Q: What does r²SCAN+rVV10 with HSE06 band edges give for a ZrO2 (111) (Fm-3m)/CaCd2Sb2 (0001) (P-3m1) heterostructure?
A: The valence offset (film less substrate) is -4.49 eV and the conduction offset (film less substrate) is -0.08 eV.

Task: estimate the DFT-r2SCAN result for the Zr3TiN4 (101) surface [C2/m].
Answer: work function 2.25 eV

Task: estimate the r²SCAN+rVV10 result for W3RhP2 [I-4m2].
Answer: volume 14.6 Å³/atom

Task: estimate the r²SCAN+rVV10 result for Te4O9 [R-3].
Answer: mean on site force constant (Te) 466 N/m and mean on site force constant (O) 214 N/m

Q: What does DFT-r2SCAN give for AuAg [P4/nmm]?
A: The lattice constant a is 2.893 Å, the lattice constant c is 8.310 Å, the density is 14.56 g/cm³ and the mean distance to the nearest neighbour is 2.893 Å.

Task: estimate the r²SCAN and HSE06 result for NbSiO4 [I4_1/amd].
Answer: highest polar longitudinal frequency 1140 cm-1

Task: estimate the HSE06+D3(BJ) result for a two-dimensional crystal of NbTi2Sn2S10 [C2/m] (2 layers).
Answer: computed band gap 0.00 eV

Q: What does DFT-r2SCAN give for ScNiIrSi3 [I4/mmm]?
A: The electrons per atom (filled shells, Sc 3d) is 1.9, the band centre from the Fermi level (filled shells, Sc 3d) is -2.42 eV, the electrons per atom (filled shells, Ni 3d) is 8.9, the band centre from the Fermi level (filled shells, Ni 3d) is -3.01 eV, the electrons per atom (filled shells, Ir 5d) is 8.1 and the band centre from the Fermi level (filled shells, Ir 5d) is -3.61 eV.